intermetallic Ca3LaAl8 (space group P3m1) by r²SCAN => volume of the conventional unit cell (12 atoms) 258.6 Å³
wurtzite MgS by LDA => volume of the conventional unit cell 89.34 Å³, number of formula units Z 2
intermetallic CsRb3Hg4 (space group P1) by PBEsol => volume of the conventional unit cell 337.7 Å³, number of formula units Z 1
Ru3GaC (ruthenium gallium carbide) (space group Pm-3m) by PBEsol => volume of the conventional unit cell (5 atoms) 62.93 Å³
YNiRuB2 (yttrium nickel ruthenium boride) (space group I-4m2) by r²SCAN => volume of the conventional unit cell (Z = 2) 129.0 Å³
Pd2Ni2SnGe (palladium nickel tin germanide) (space group C2/m) by r²SCAN => volume of the conventional unit cell (24 atoms) 353.8 Å³
intermetallic Mg2Pt (space group I4/mcm) by PBE => volume of the conventional unit cell 471.1 Å³, number of formula units Z 8, volume per atom 19.63 Å³
2H-WSe2 (space group P63/mmc) by LDA => volume of the conventional unit cell (Z = 2) 117.2 Å³, volume per atom 19.53 Å³
SrMoO4 (strontium molybdenum oxide) (space group I4/mcm) by PET-OMat-S (machine-learned potential) => volume of the conventional unit cell 363.9 Å³, number of formula units Z 4
BeCd2HgTe4 (beryllium cadmium mercury telluride) (space group Pmm2) by LDA => volume of the conventional unit cell (8 atoms) 240.0 Å³, volume per atom 30.00 Å³
Au8SF6 (space group R-3) by HSE06 => volume of the conventional unit cell (hexagonal axes) 775.3 Å³, number of atoms in the cell 45, volume per atom 17.23 Å³
KLaTi2O6 (potassium lanthanum titanium oxide) (space group C2/m) by TM => volume of the conventional unit cell 339.8 Å³, number of formula units Z 2
Sr4Pd3AuZn4 (space group Pm) by r²SCAN => volume of the conventional unit cell (12 atoms) 271.0 Å³
ZnIn2SnO6 (zinc indium tin oxide) (space group Ibca) by r²SCAN => volume of the conventional unit cell 991.2 Å³, number of atoms in the cell 80
NaAgC2 (sodium silver carbide) (space group P4/mmm) by PBEsol => volume of the conventional unit cell (Z = 1) 72.95 Å³
CuAs (copper arsenide) (space group P63/mmc) by r²SCAN => volume of the conventional unit cell (4 atoms) 63.12 Å³
Pb3CdS4 (space group P4/mmm) by LDA => volume of the conventional unit cell (Z = 1) 192.0 Å³
Ca2MnCo2Ge5 (calcium manganese cobalt germanide) (space group Ibam) by r²SCAN => volume of the conventional unit cell (40 atoms) 680.4 Å³
ScFeO3 (scandium iron oxide) (space group Amm2) by PBEsol (remark: not the ground state) => volume of the conventional unit cell (Z = 2) 123.4 Å³
BiFeOTe2 (space group P1) by r²SCAN => volume of the conventional unit cell 232.2 Å³, number of atoms in the cell 10
YTa3O9 (yttrium tantalum oxide) (space group P21/m) by HSE06 => volume of the conventional unit cell 302.4 Å³, number of atoms in the cell 26
Zr3AgZn2 (space group P4mm) by r2SCAN+D3(BJ)-ATM+SOC => volume of the conventional unit cell (6 atoms) 113.4 Å³
Pb2CoZnO4 (lead cobalt zinc oxide) (space group P4/mmm) by PBEsol => volume of the conventional unit cell 117.7 Å³, number of atoms in the cell 8, volume per atom 14.72 Å³
RbScW2O8 (space group P-3m1) by r²SCAN => volume of the conventional unit cell (Z = 1) 222.1 Å³